Calculated properties

bismoclite (bismuthyl chloride), vanadium-on-Bi substitution; r2SCAN+rVV10 with HSE06 band edges; zero phonon line (electron capture at charge +1): 1.86 eV; relaxation energy (electron capture at charge +1): 1.01 eV; mean phonon energy (electron capture at charge +1): 49 meV; emission peak if radiative (electron capture at charge +1): 0.85 eV; emission width at 300 K (electron capture at charge +1): 0.61 eV
CaF₂ (calcium difluoride) (space group #225), Na–O complex (NaCa–OF); DFT (r2SCAN); lowest energy found relative to the nearest pair (charge -2, 4.51 Å apart): -0.53 eV